{"formula": "trigonal TaNbC", "sg": "P3m1", "case": "dilute Al dopant", "xc": "r2SCAN", "ΔH_sol(Al) [eV]": 1.14, "Al solution enthalpy at saturation [eV]": 1.77, "volume change per Al solute atom [Å^3]": -1.9}